Simulation summary

According to r2SCAN meta-GGA, Sr4Ca3Zn2 (C2/m) has a modulus of elasticity in shear of 6.7 GPa, a Young's modulus E of 17.8 GPa, a Poisson's ratio of 0.33, a ρ of 2.66 g cm⁻³, a bulk modulus of elasticity of 17.0 GPa and a universal anisotropy index A^U of 1.6.
At the r2SCAN meta-GGA level, La2Pd4SnSi3 (P-4m2) shows a modulus of elasticity in shear of 42.8 GPa, a Young's modulus E of 115 GPa, a Poisson's ratio of 0.34, a ρ of 7.75 g cm⁻³, a bulk modulus of elasticity of 120 GPa and a universal anisotropy index A^U of 0.64.
According to r2SCAN meta-GGA, NbWMo4 (C2/m) has a modulus of elasticity in shear of 120 GPa, a Young's modulus E of 312 GPa, a Poisson's ratio of 0.30, a ρ of 11.4 g cm⁻³, a bulk modulus of elasticity of 263 GPa and a universal anisotropy index A^U of 0.25.
At the r2SCAN meta-GGA level, YNiGe3 (Cmmm) shows a modulus of elasticity in shear of 68.1 GPa, a Young's modulus E of 168 GPa, a Poisson's ratio of 0.24, a ρ of 6.80 g cm⁻³, a bulk modulus of elasticity of 105 GPa and a universal anisotropy index A^U of 0.20.
At the r2SCAN meta-GGA level, MgZnPtO4 (Imma) shows a modulus of elasticity in shear of 65.4 GPa, a Young's modulus E of 173 GPa, a Poisson's ratio of 0.32, a ρ of 7.53 g cm⁻³, a bulk modulus of elasticity of 160 GPa and a universal anisotropy index A^U of 0.39.
At the r2SCAN meta-GGA level, BaZnGe (P63/mmc) shows a modulus of elasticity in shear of 32.4 GPa, a Young's modulus E of 78.5 GPa, a Poisson's ratio of 0.21, a ρ of 5.53 g cm⁻³, a bulk modulus of elasticity of 45.0 GPa and a universal anisotropy index A^U of 0.14.
At the r2SCAN+U level, K3Co2F7 (C2) shows a modulus of elasticity in shear of 28.5 GPa, a Young's modulus E of 74.3 GPa, a Poisson's ratio of 0.30, a ρ of 3.50 g cm⁻³, a bulk modulus of elasticity of 62.2 GPa and a universal anisotropy index A^U of 0.43.
At the r2SCAN+rVV10 level, C9H3F5O2 (P-1) shows a modulus of elasticity in shear of 6.0 GPa, a Young's modulus E of 15.7 GPa, a Poisson's ratio of 0.31, a ρ of 2.02 g cm⁻³, a bulk modulus of elasticity of 13.0 GPa and a universal anisotropy index A^U of 11.
At the r2SCAN meta-GGA level, cubic Li3Bi shows a modulus of elasticity in shear of 23.7 GPa and a Young's modulus E of 56.1 GPa.
At the r2SCAN meta-GGA level, Y8As4P3S (R-3m) shows a modulus of elasticity in shear of 62.0 GPa, a Young's modulus E of 150 GPa, a Poisson's ratio of 0.21, a ρ of 5.00 g cm⁻³, a bulk modulus of elasticity of 87.2 GPa and a universal anisotropy index A^U of 0.39.
According to r2SCAN+rVV10, NbSbF10 (P-1) has a modulus of elasticity in shear of 9.2 GPa, a Young's modulus E of 23.0 GPa, a Poisson's ratio of 0.25, a ρ of 3.95 g cm⁻³, a bulk modulus of elasticity of 15.0 GPa and a universal anisotropy index A^U of 0.63.
According to r2SCAN meta-GGA, Ba5Pt2O9(O2) (C2/c) has a modulus of elasticity in shear of 36.5 GPa, a Young's modulus E of 96.5 GPa, a Poisson's ratio of 0.32, a ρ of 7.40 g cm⁻³, a bulk modulus of elasticity of 86.1 GPa and a universal anisotropy index A^U of 0.35.